First-principles data

Crystal  Space group  System  Theory  Surface energy per unit area [J m⁻²]
(10-11) CaSc2S3 surface  P-3m1  half a plane of Ca termination above S  r²SCAN  0.91
(100) LiCrMo2O8 surface  P-1  -  r2SCAN+U  0.52